Calculated properties

r²SCAN run on NbReSi (Ima2) finished: density of states at the Fermi level with spin-orbit coupling = 0.41 per eV per atom
r²SCAN+rVV10 run on C₆H₅Cl₂N (P2₁/c) finished: hole mass along the b-axis = 10 mₑ, hole effective mass at 4° from the c axis = 18 mₑ